Computed values

formula & space group & theory & result \\
\hline
C$_{10}$H$_{4}$O$_{4}$Pb & P$\bar{1}$ & r²SCAN+rVV10 & distance to the convex hull 287 meV atom⁻¹; cohesive energy 5.64 eV/atom; mass density 3.00 g cm⁻³; spin-orbit-corrected formation energy per atom -0.308 eV/atom \\
RhPtSr$_{2}$N$_{2}$ & Pmmm & r²SCAN & strontium 4d density of states at the Fermi energy per eV per strontium atom 0.14; platinum 5d density of states at the Fermi energy per eV per platinum atom 0.34; rhodium 4d density of states at the Fermi energy per eV per rhodium atom 0.48; nitrogen 2p density of states at the Fermi energy per eV per nitrogen atom 0.28 \\